Calculated properties

According to r2SCAN, orthorhombic Mn₂Pd₈S in #71 has an electric field gradient Vzz at Mn of -0.94 ×10²¹ V/m², an asymmetry parameter of the electric field gradient at Mn of 0.17, a magnitude of the Mn quadrupole coupling constant of 7.50 MHz, a highest NQR transition frequency for Mn of 2.24 MHz, an electric field gradient Vzz at S of -2.03 ×10²¹ V/m² and an asymmetry parameter of the electric field gradient at S of 0.11. At the r2SCAN level, orthorhombic Hf₂ScZn₂ in #63 shows a Drude plasma frequency of 2.38 eV, a vF,rms of 2.71 ×10⁵ m/s, a ρλ of 26.4 ×10⁻¹⁶ Ω m², a lowest plasma frequency ωp of 1.21 eV, an ωp,max of 3.22 eV and a product of resistivity and electron mean free path along the most favourable axis of 15.7 ×10⁻¹⁶ Ω m². At the r2SCAN + spin-orbit coupling level, conduction electrons in orthorhombic BaGa₂Se₄ in #66 shows a thermoelectric power at 300 K and a carrier density of 1e+18 cm⁻³ of -368 μV K⁻¹, a thermoelectric power at 300 K and a carrier density of 1e+19 cm⁻³ of -181 μV K⁻¹ and a thermoelectric power at 300 K and a carrier density of 1e+20 cm⁻³ of -52 μV K⁻¹. At the r2SCAN + spin-orbit coupling level, conduction electrons in alpha-O₇P₂Sn₂ shows a thermoelectric power at 600 K and a carrier density of 1e+18 cm⁻³ of -636 μV K⁻¹, a thermoelectric power at 600 K and a carrier density of 1e+19 cm⁻³ of -438 μV K⁻¹, a thermoelectric power at 600 K and a carrier density of 1e+20 cm⁻³ of -247 μV K⁻¹ and a thermoelectric power at 600 K and a carrier density of 1e+21 cm⁻³ of -90 μV K⁻¹. According to r2SCAN, ScPdGe in P-6m2 has a bare intraband plasma frequency ħω_p of 4.77 eV, a minimum unscreened ħω_p over polarizations of 3.73 eV, a first (lowest) plasmon energy of 11.06 eV, a percentage of solar radiation absorbed by an opaque slab of 45 %, a T_vis of a 10 nm film of 28 % and a width of the hyperbolic frequency range of 0.10 eV. At the r2SCAN+rVV10 level, amorphous silicon germanium aluminum oxide (Ge/(Si+Ge+Al) = 0.24, Al/(Si+Ge+Al) = 0.17) (remark: a learned potential made the glass) shows an average Al Born effective charge Z* of 2.66 e, an average Ge Born effective charge Z* of 3.14 e, an average O Born effective charge Z* of -1.62 e and an average Si Born effective charge Z* of 3.21 e. According to r2SCAN with HSE06 band edges, a Ge-site vacancy in triclinic Ge₇Si₂₅ in #1 (Wyckoff position 1a (1.0, 0.99, 0.25)) (remark: further charges may be stable) has a no. of unpaired e⁻ (charge 0) of 0.00, a no. of unpaired e⁻ (charge -1) of 1 and a no. of unpaired e⁻ (charge -2) of 0.00. At the r2SCAN level, rhombohedral B₂O₆RuSr in #148 shows an average electron effective mass of 10.00 m_e. According to r2SCAN, the (001) face of monoclinic O₄Rb₂W in #12 (2 O termination above W) has an E − E_VBM of occupied surface states of 0.12 eV and an average surface stress (fxx + fyy)/2 (positive in tension) of 0.0 N/m. At the r2SCAN+rVV10 level, a-SiBC (atomic ratio Si:B:C = 18:18:64, ρ = 2.051 g/cm³) (remark: a learned potential made the glass; this method failed its lab check; its conductivities tend to be low) shows a harmonic Allen-Feldman heat conductivity at 300 K of 1.11 W/m-K and a thermal diffusivity α at 300 K of 0.645 mm²/s. According to r2SCAN, orthorhombic AlFe₅Ir₄ in #65 has a shear modulus G of 111 GPa and a Young modulus of 286 GPa. At the r2SCAN level, the (111) face of L12 NbRh₃ (NbRh₃ termination above NbRh₃) shows an outward relaxation of surface Nb atoms relative to the slab center of -0.14 Å and an outward relaxation of surface Rh atoms relative to the slab center of -0.04 Å. At the SevenNet-l3i5+D3(BJ) (machine-learned potential) level, trigonal F₂O₆Sb₂Ti in #147 shows a cell volume per atom of 15.5 Å^3/atom. At the r2SCAN level, La2Mg16Zn in R3m shows a nearest-neighbour bond length d(Mg–Zn) of 2.93 Å, a Mg–Mg nearest-neighbor distance of 2.95 Å, a nearest-neighbour bond length d(La–Zn) of 3.35 Å and a nearest-neighbour bond length d(La–Mg) of 3.61 Å. According to r2SCAN with HSE06 band edges, Nb replacing W in Aurivillius-phase Bi₂O₉W₂ in #60 has a no. of unpaired e⁻ (charge +2) of 1, a no. of unpaired e⁻ (charge +1) of 0.00 and a no. of unpaired e⁻ (charge -1) of 0.00. At the r2SCAN + spin-orbit coupling level, conduction electrons in monoclinic Ba₂O₂Sb₂Se₃ in #12 (remark: The undoped crystal's own electrons and holes change the coefficient by 10 μV/K or more up to 10¹⁸ per cm³ at 900 K, and the second set's often at heavier doping and lower temperature too. Those values hang on the gap, and on giving electrons and holes the same relaxation time. r2SCAN usually makes a gap too narrow. HSE06 gives these bands a gap of 1.39 eV) shows a thermoelectric power at 300 K and a carrier density of 1e+18 cm⁻³ of -568 μV K⁻¹, a thermoelectric power at 300 K and a carrier density of 1e+19 cm⁻³ of -369 μV K⁻¹, a thermoelectric power at 300 K and a carrier density of 1e+20 cm⁻³ of -172 μV K⁻¹ and a thermoelectric power at 300 K and a carrier density of 1e+21 cm⁻³ of -12 μV K⁻¹. At the r2SCAN+rVV10 with HSE06 band edges level, P6₃mc GaN(11-20) on top of Fd-3m Si(110), fit 2 shows a valence band step from the substrate to the film of -1.68 eV and a conduction band step from the substrate to the film of 0.402 eV. As measured, the interface of GaN with Si has a valence band offset of 1.8 eV (in size) and a conduction band offset of 0.5 eV (in size). At the r2SCAN level, monoclinic Ag₂O₄Ru in #12 shows an average Bader charge of Ag of 0.75 e, an average Bader charge of Ru of 2.13 e and an average Bader charge of O of -0.91 e. At the r2SCAN level, LaYMgAl in F-43m shows a formation energy per atom of -0.29 eV atom⁻¹. At the r2SCAN level, monoclinic GeIn₂Sr₈ in #12 shows a formation energy per atom of -0.39 eV atom⁻¹. At the r2SCAN+rVV10 level, BaTe2 in Pnma shows a bulk modulus of 37 GPa. According to r2SCAN, EuCu in Pm-3m has an interband contribution to ε2 at 0.5 eV of 17, an interband contribution to ε2 at 0.75 eV of 32, an interband contribution to ε2 at 1 eV of 19, an interband contribution to ε2 at 1.25 eV of 11, an interband contribution to ε2 at 1.5 eV of 7.8 and an interband contribution to ε2 at 2 eV of 8.5. At the r2SCAN level, a neutral O-site vacancy in cubic Ba₂O₆SnZr in #225 (oxygen chemical potential at its upper limit) shows a defect formation energy (no ionic relaxation) of 5.96 eV and a ΔM_tot of 0.0 μB. According to r2SCAN+rVV10, orthorhombic Ba₂GaScSe₅ in #36 has an average frequency weighted by the Ba partial VDOS of 89 cm-1, an average frequency weighted by the Sc partial VDOS of 194 cm-1, an average frequency weighted by the Ga partial VDOS of 168 cm-1 and an average frequency weighted by the Se partial VDOS of 133 cm-1.